Calculated properties

With r²SCAN+U+rVV10, we obtain for Mn₅FeO₁₂ (#12) an energy above hull of 122 meV/atom and a density of 4.64 g/cm³.
Calculations on K₂AgSnF₈ (#2) with r²SCAN yield an energy above hull of 62 meV/atom, a cohesive energy of 3.75 eV/atom, a density of 3.62 g/cm³ and a formation energy with spin-orbit coupling of -2.510 eV/atom.
Calculations on NaEuIrH₆ (#216) with r²SCAN yield an energy above hull of 0.0 meV/atom, a cohesive energy of 3.35 eV/atom, a density of 6.20 g/cm³ and a formation energy with spin-orbit coupling of -0.636 eV/atom.
With r²SCAN, we obtain for NaAuS (#68) an energy above hull of 0.0 meV/atom, a cohesive energy of 3.27 eV/atom, a density of 6.06 g/cm³ and a formation energy with spin-orbit coupling of -0.779 eV/atom.
Calculations on TlCaInCl₆ (#163) with r²SCAN+rVV10 yield an energy above hull of 26 meV/atom, a cohesive energy of 3.52 eV/atom, a density of 3.50 g/cm³ and a formation energy with spin-orbit coupling of -1.824 eV/atom.
With r²SCAN, we obtain for ScAlO3 (R-3) an energy above hull of 70 meV/atom, a cohesive energy of 6.74 eV/atom and a density of 3.97 g/cm³. In experiments on ScAlO3 (perovskite, Pnma), the density is 4.28 g/cm³.
With r²SCAN+rVV10, we obtain for C15H11FO (P-1) an energy above hull of 219 meV/atom, a cohesive energy of 5.30 eV/atom and a density of 1.41 g/cm³.
Calculations on NaBiMnF₆ (#163) with r²SCAN+U yield an energy above hull of 41 meV/atom, a density of 4.99 g/cm³ and a formation energy with spin-orbit coupling of -2.727 eV/atom.
Calculations on K₂RuONBr₅ (#62) with r²SCAN+rVV10 yield an energy above hull of 7 meV/atom, a cohesive energy of 3.45 eV/atom and a density of 3.82 g/cm³.
With r²SCAN, we obtain for Cs3PO3F2 (Fmm2) an energy above hull of 1 meV/atom, a cohesive energy of 4.41 eV/atom and a density of 4.40 g/cm³.
Calculations on Y₆MnSi₂S₁₄ (#143) with r²SCAN yield an energy above hull of 0.0 meV/atom, a cohesive energy of 5.30 eV/atom and a density of 3.80 g/cm³.
With r²SCAN+rVV10, we obtain for C₁₃H₁₇ClN₂O₃S (#2) an energy above hull of 218 meV/atom, a cohesive energy of 4.63 eV/atom and a density of 1.56 g/cm³.